{"compound": "YMgRh4In2", "space_group": "P4/mmm, No. 123", "method": "r²SCAN", "rms thermal displacement of Y atoms parallel to c at 298 K [Å]": 0.065, "rms vibrational amplitude of yttrium in a direction perpendicular to c at 298 K [Å]": 0.067, "rms thermal displacement of Mg atoms parallel to c at 298 K [Å]": 0.086, "rms vibrational amplitude of magnesium in a direction perpendicular to c at 298 K [Å]": 0.082, "rms thermal displacement of Rh atoms parallel to c at 298 K [Å]": 0.072, "rms vibrational amplitude of rhodium in a direction perpendicular to c at 298 K [Å]": 0.073}